DFT results

According to r2SCAN, Cu3Au8Al2 (C2/m) has a cell volume (Z = 2) of 434.7 Å³.

At the PBEsol level, CsTlF3 (Fm-3m) shows a cell volume of 847.2 Å³ and a number of atoms in the cell of 40.

At the r2SCAN level, Th2Zr3Si4 (P21/c) shows a cell volume of 380.3 Å³ and a number of atoms in the cell of 18.

At the PBEsol level, Sr2HfRuO6 (C2/m) shows a cell volume (20 atoms) of 253.5 Å³.

According to r2SCAN, La3Pd13B2 (P6/mmm) has a cell volume of 310.1 Å³ and a number of atoms in the cell of 18.

At the r2SCAN level, MgRuGa (I4mm) shows a cell volume of 91.92 Å³, a number of formula units Z of 2 and a volume per atom of 15.32 Å³.

According to r2SCAN, Sr2PdAl3 (R-3m) has a cell volume (hexagonal axes, 18 atoms) of 401.8 Å³.

At the LDA level, Ca2Pb3As3O12Br (P63/m) shows a cell volume of 622.3 Å³ and a number of formula units Z of 2.